Calculated properties

[r2SCAN shifted to the HSE06 gap] CdGaPS in R3m, no. 160: calculated blueshift of the absorption onset from the bandgap = 0.06 eV, threshold energy for direct absorption of 10 per micrometer = 3.06 eV, direct contribution to the absorption coefficient at 589 nm = 0.00 per μm, theoretical maximum power conversion efficiency of a 0.5 μm thick solar cell from direct absorption = 17.7 %
[r2SCAN shifted to the HSE06 gap] LiPuS2 in R-3m: calculated blueshift of the absorption onset from the bandgap = 0.79 eV, threshold energy for direct absorption of 10 per micrometer = 2.33 eV, direct contribution to the absorption coefficient at 589 nm = 0.38 per μm, theoretical maximum power conversion efficiency of a 0.5 μm thick solar cell from direct absorption = 11.3 %
[r2SCAN+U+rVV10 shifted to the HSE06 gap] InGa2TiBr6 in P-1, no. 2: calculated blueshift of the absorption onset from the bandgap = 0.31 eV, threshold energy for direct absorption of 10 per micrometer = 1.85 eV
[r2SCAN+rVV10 shifted to the HSE06 gap] AgInGeSe4 in I-4, no. 82: calculated blueshift of the absorption onset from the bandgap = 0.03 eV, threshold energy for direct absorption of 10 per micrometer = 2.77 eV, direct contribution to the absorption coefficient at 589 nm = 1.8 per μm, theoretical maximum power conversion efficiency of a 0.5 μm thick solar cell from direct absorption = 21.0 %
[r2SCAN+rVV10 shifted to the HSE06 gap] CsKCuBr4 in P21/m: calculated blueshift of the absorption onset from the bandgap = 0.08 eV, threshold energy for direct absorption of 10 per micrometer = 1.68 eV, direct contribution to the absorption coefficient at 589 nm = 1.4 per μm, theoretical maximum power conversion efficiency of a 0.5 μm thick solar cell from direct absorption = 26.9 %
[r2SCAN shifted to the HSE06 gap] NaCoTiSe3 in P21/m: calculated blueshift of the absorption onset from the bandgap = 0.18 eV, threshold energy for direct absorption of 10 per micrometer = 1.27 eV, direct contribution to the absorption coefficient at 589 nm = 32 per μm, theoretical maximum power conversion efficiency of a 0.5 μm thick solar cell from direct absorption = 23.3 %
[r2SCAN+rVV10 shifted to the HSE06 gap] RbCu2ZrCl8 in P-1, no. 2: calculated blueshift of the absorption onset from the bandgap = 0.01 eV, threshold energy for direct absorption of 10 per micrometer = 1.08 eV, direct contribution to the absorption coefficient at 589 nm = 1.2 per μm, theoretical maximum power conversion efficiency of a 0.5 μm thick solar cell from direct absorption = 22.2 %
[r2SCAN shifted to the HSE06 gap] Th2Se5 in Pbcn, no. 60: calculated blueshift of the absorption onset from the bandgap = 0.06 eV, threshold energy for direct absorption of 10 per micrometer = 1.45 eV, theoretical maximum power conversion efficiency of a 0.5 μm thick solar cell from direct absorption = 31.4 %
[r2SCAN shifted to the HSE06 gap] Ce2PuO6 in P-3m1, no. 164: calculated blueshift of the absorption onset from the bandgap = 0.29 eV, threshold energy for direct absorption of 10 per micrometer = 2.81 eV, direct contribution to the absorption coefficient at 589 nm = 0.00 per μm, theoretical maximum power conversion efficiency of a 0.5 μm thick solar cell from direct absorption = 6.9 %
[r2SCAN+rVV10 shifted to the HSE06 gap] Hg2TlF in Pmmn: calculated blueshift of the absorption onset from the bandgap = 0.86 eV, threshold energy for direct absorption of 10 per micrometer = 1.35 eV, direct contribution to the absorption coefficient at 589 nm = 23 per μm, theoretical maximum power conversion efficiency of a 0.5 μm thick solar cell from direct absorption = 0.9 %
[r2SCAN+rVV10 shifted to the HSE06 gap] C12H14N2O2S4 in P21/c, no. 14: calculated blueshift of the absorption onset from the bandgap = 0.00 eV, threshold energy for direct absorption of 10 per micrometer = 2.06 eV, theoretical maximum power conversion efficiency of a 0.5 μm thick solar cell from direct absorption = 21.7 %
[r2SCAN shifted to the HSE06 gap] CsReF6 in R-3: calculated blueshift of the absorption onset from the bandgap = 0.02 eV, threshold energy for direct absorption of 10 per micrometer = 2.06 eV, direct contribution to the absorption coefficient at 589 nm = 9.3 per μm, theoretical maximum power conversion efficiency of a 0.5 μm thick solar cell from direct absorption = 4.6 %